Computed values

[PBEsol] Al2GaBN4 [I-42m]: conventional cell volume (Z = 2) = 149.7 Å³
[r2SCAN+rVV10] Ti2AlRbN4 [R-3m]: volume of the unit cell (hexagonal axes) = 268.1 Å³, number of formula units Z = 3, volume per atom = 11.17 Å³
[r²SCAN] CaLaNiN2 [Pnma]: volume of the conventional unit cell (20 atoms) = 327.6 Å³
[PBE+D3] PbCsCl2Br [P4/mmm]: unit-cell volume (5 atoms) = 194.5 Å³, volume per atom = 38.89 Å³